Calculated properties

We ran r2SCAN on strontium silver tin sulfide (SrAg2SnS4) (space group I222) and found that its binding energy of a hydrogen-like acceptor is 42.6 meV, its orbital radius of a hydrogen-like acceptor is 12.2 Å, its binding energy of a hydrogen-like donor is 26.6 meV, its orbital radius of a hydrogen-like donor is 19.3 Å and its static permittivity that screens a point charge is 14.1.